DFT results

Formula  Symmetry  Case  Theory  Result
Sr2RhPt3Bi4  P-4m2  -  r2SCAN+rVV10  electric field gradient Vzz at Sr 0.32 ×10²¹ V/m²; EFG asymmetry parameter η at the Sr site 0.10; magnitude of the Sr quadrupole coupling constant 2.35 MHz; position of the highest-frequency peak in the strontium NQR spectrum 0.392 MHz; electric field gradient Vzz at Rh 1.68 ×10²¹ V/m²; EFG asymmetry parameter η at the Rh site 0.00
Si3As4O12  P1  -  DFT-HSE06  theoretical bandgap energy 5.02 eV
Ca2GeSe3  Immm  -  r2SCAN + SOC  Seebeck coefficient S of the undoped material at 900 K -388 μV/K
Sr2FeO3Br(001) slab  P4/nmm  Br termination above Sr  r2SCAN+U+rVV10  outward relaxation of surface Br atoms relative to the slab center 0.04 Å
CaMg5Ta2O2N6  Pc  -  DFT-r2SCAN  ΔHf -1.66 eV atom⁻¹
La4NiBi2  I4/mmm  -  r2SCAN+rVV10  C11 79.6 GPa; C12 25.7 GPa; C13 34.3 GPa; C33 104 GPa; C44 18.2 GPa; C66 26.0 GPa
TiCoSi  P-62m  Fe substituting for Co, 1 in 9  r2SCAN+rVV10  substitutional energy 0.51 eV
MnTiTeO6  P-31c  -  r2SCAN+U  CBM effective mass 1.20 m0
Ir3PtAl4  Pmmm  -  DFT-r2SCAN  atomic volume 13.7 A^3/atom
AlTe  P-3m1  -  r2SCAN+rVV10  hole effective mass in the ab plane 1.4 m0; mh* along c 0.17 m0
cubic In2O3  -  complex of In-site W and In-site Si  DFT-r2SCAN  E_bind (positive if bound) for (Si(In)-W(In))[4+] formed from Si(In)[1+] + W(In)[3+] -0.19 eV
CrNi6Sn  P4/mmm  -  DFT-r2SCAN  N(EF) with SOC 0.81 per eV per atom